Calculated properties

- ZrTi2InB in P4/mmm: r²SCAN energy above hull 73 meV/atom, cohesive energy 5.19 eV/atom, states at Fermi level 0.27 per eV per atom, unenhanced Sommerfeld coefficient 3.15 mJ/(mol K²), density 5.91 g/cm³
- Sc3Rh2IrSn3 in P-62m: r²SCAN energy above hull 32 meV/atom, cohesive energy 5.30 eV/atom, states at Fermi level 0.60 per eV per atom, unenhanced Sommerfeld coefficient 12.78 mJ/(mol K²), density 8.68 g/cm³, formation energy with spin-orbit coupling -0.864 eV/atom
- La2Pt3GeSi4 in P-4m2: r²SCAN energy above hull 20 meV/atom, cohesive energy 5.78 eV/atom, states at Fermi level 0.30 per eV per atom, unenhanced Sommerfeld coefficient 7.2 mJ/(mol K²), density 9.41 g/cm³, formation energy with spin-orbit coupling -1.023 eV/atom
- Ca2BiPdO6 in P2_1/c: r²SCAN energy above hull 45 meV/atom, cohesive energy 4.57 eV/atom, states at Fermi level 0.23 per eV per atom, unenhanced Sommerfeld coefficient 5.4 mJ/(mol K²), density 6.39 g/cm³, formation energy with spin-orbit coupling -1.764 eV/atom
- Sc2Pt2In in Immm: r²SCAN energy above hull 77 meV/atom, cohesive energy 5.43 eV/atom, states at Fermi level 0.46 per eV per atom, unenhanced Sommerfeld coefficient 5.35 mJ/(mol K²), density 10.23 g/cm³, formation energy with spin-orbit coupling -1.053 eV/atom
- Fe2CoSn3 in Cmmm: r²SCAN energy above hull 167 meV/atom, cohesive energy 3.89 eV/atom, states at Fermi level 0.56 per eV per atom, unenhanced Sommerfeld coefficient 7.86 mJ/(mol K²), density 7.99 g/cm³, formation energy with spin-orbit coupling 0.086 eV/atom
- Ag5As in Amm2: r²SCAN energy above hull 86 meV/atom, cohesive energy 2.78 eV/atom, states at Fermi level 0.26 per eV per atom, unenhanced Sommerfeld coefficient 3.72 mJ/(mol K²), density 9.62 g/cm³
- LaRhAsF in P4/nmm: r²SCAN energy above hull 52 meV/atom, cohesive energy 5.52 eV/atom, states at Fermi level 0.29 per eV per atom, unenhanced Sommerfeld coefficient 2.68 mJ/(mol K²), density 7.84 g/cm³
- SrAuZn2In in I4mm: r²SCAN energy above hull 68 meV/atom, cohesive energy 2.55 eV/atom, states at Fermi level 0.48 per eV per atom, unenhanced Sommerfeld coefficient 5.70 mJ/(mol K²), density 7.74 g/cm³, formation energy with spin-orbit coupling -0.444 eV/atom
- BaMg9Zn3 in C2/m: r²SCAN energy above hull 28 meV/atom, cohesive energy 1.78 eV/atom, states at Fermi level 0.35 per eV per atom, unenhanced Sommerfeld coefficient 10.8 mJ/(mol K²), density 3.16 g/cm³
- MoMnCo6 in Pmm2: r²SCAN energy above hull 185 meV/atom, cohesive energy 4.52 eV/atom, states at Fermi level 0.83 per eV per atom, unenhanced Sommerfeld coefficient 15.60 mJ/(mol K²), density 9.07 g/cm³
- Ca2MnCu3As4 in P-4m2: r²SCAN energy above hull 29 meV/atom, cohesive energy 3.70 eV/atom, states at Fermi level 0.13 per eV per atom, unenhanced Sommerfeld coefficient 3.0 mJ/(mol K²), density 5.72 g/cm³
- Cs2NaOs3O12 in R-3m: r²SCAN energy above hull 29 meV/atom, cohesive energy 4.73 eV/atom, states at Fermi level 0.10 per eV per atom, unenhanced Sommerfeld coefficient 4.3 mJ/(mol K²), density 6.03 g/cm³, formation energy with spin-orbit coupling -1.353 eV/atom
- Fe4CoGa in P4/mmm: r²SCAN energy above hull 80 meV/atom, cohesive energy 4.45 eV/atom, states at Fermi level 0.54 per eV per atom, unenhanced Sommerfeld coefficient 7.62 mJ/(mol K²), density 8.17 g/cm³
- La2GaSb4 in P-4m2: r2SCAN+rVV10 energy above hull 33 meV/atom, cohesive energy 4.15 eV/atom, states at Fermi level 0.27 per eV per atom, unenhanced Sommerfeld coefficient 4.48 mJ/(mol K²), density 6.82 g/cm³, formation energy with spin-orbit coupling -0.909 eV/atom
- Mg5Ag4Sn in P4/mmm: r²SCAN energy above hull 34 meV/atom, cohesive energy 2.51 eV/atom, states at Fermi level 0.27 per eV per atom, unenhanced Sommerfeld coefficient 6.4 mJ/(mol K²), density 5.83 g/cm³, formation energy with spin-orbit coupling -0.177 eV/atom